gamma-tungstia was studied in MACE-MPA-0 (machine-learned potential), where its unit cell volume (32 atoms) equals 459.8 Å³. C16H8Br2F4N2 in P-1 was studied in r²SCAN+rVV10, where its cell volume (Z = 1) equals 379.2 Å³. RhCuH2 in R-3m was studied in DFT (r2SCAN), where its volume of the unit cell (hexagonal axes) equals 102.5 Å³ and its number of atoms in the cell equals 12. Within DFT (r2SCAN), orthorhombic MgHg4SeTe4 in Imm2 is found to have a unit cell volume of 673.8 Å³ and a number of formula units Z of 2. orthorhombic NaCuNpTe3 in Cmcm was studied in r²SCAN+rVV10, where its volume of the unit cell equals 693.4 Å³, its number of formula units Z equals 4 and its volume per atom equals 28.89 Å³. hexagonal sodium aluminum dioxide (NaAlO2) in P6_3/mmc was studied in DFT-LDA, where its cell volume V equals 86.07 Å³ and its number of atoms in the cell equals 8. Within DFT-LDA, ScInTe2 in P63/mmc is found to have a unit cell volume (8 atoms) of 226.9 Å³. orthorhombic Hf2ZrTi3Nb3Pd3 in Cmm2 was studied in optPBE-vdW, where its conventional cell volume (Z = 2) equals 431.7 Å³. Within DFT-LDA, tetragonal ZnPbO2 in P4mm (remark: doubtful: it relaxed to a cell whose proportions differ from the given one's by over 8%) is found to have a unit cell volume (Z = 1) of 58.22 Å³ and a volume per atom of 14.56 Å³. Pb7S2Se3Te2 in R3m was studied in PET-OMAD-S (machine-learned potential), where its cell volume V (hexagonal axes) equals 1566 Å³, its number of formula units Z equals 3 and its volume per atom equals 37.28 Å³. orthorhombic Ti2CSi in Pmc2_1 was studied in hybrid DFT (HSE06), where its unit-cell volume (Z = 2) equals 93.05 Å³. Within DFT (r2SCAN), trigonal ZnPtTeO6 in P312 is found to have a volume of the unit cell of 101.7 Å³ and a number of formula units Z of 1. Within DFT (PBEsol), FeCoNi in Amm2 is found to have a unit cell volume (12 atoms) of 127.7 Å³. tetragonal K3RbCl8F4 in I4/mmm was studied in DFT (r2SCAN), where its unit cell volume equals 797.7 Å³ and its number of formula units Z equals 2. MgTa2Rh3 in P4/mmm was studied in DFT (r2SCAN), where its volume of the conventional unit cell (6 atoms) equals 92.88 Å³ and its volume per atom equals 15.48 Å³. rhombohedral Ge5O(AsO4)6 in R-3 was studied in DFT (r2SCAN), where its cell volume (hexagonal axes) equals 1522 Å³ and its number of formula units Z equals 3.